{"compound": "Zr3S4Te2", "space_group": "P-3m1", "method": "r2SCAN+rVV10", "cell volume (9 atoms) [Å³]": 229.4}
{"compound": "La2RuMnO6", "space_group": "Fm-3m", "method": "PET-OMat-S (machine-learned potential)", "cell volume [Å³]": 511.3, "number of atoms in the cell": 40}
{"compound": "Bi2Si2O7", "space_group": "C2/m", "method": "HSE06", "cell volume (Z = 2) [Å³]": 306.4}
{"compound": "Mn5FeGeGa", "space_group": "Amm2", "method": "SevenNet-0 (machine-learned potential)", "cell volume [Å³]": 191.0, "number of formula units Z": 2}